At the r²SCAN level, AlGa2Pd8 (No. 12) shows a permittivity at 633 nm (ε1) of -6.4 and a permittivity at 633 nm (ε2) of 17.